We ran DFT-PBEsol on CrMoLi4O8 in Amm2 and found that its volume of the unit cell is 312.5 Å³ and its number of formula units Z is 2.
We ran DFT-PBEsol on Al3ScBa2O8 in P3 and found that its volume of the unit cell is 217.7 Å³ and its number of atoms in the cell is 14.
When Zr2HfC2 in P3m1 is calculated with PET-OMat-S (machine-learned potential), the volume of the unit cell (10 atoms) is 157.5 Å³.
We ran DFT (r2SCAN) on MnHf2S4 in C2/m and found that its volume of the unit cell (14 atoms) is 267.5 Å³.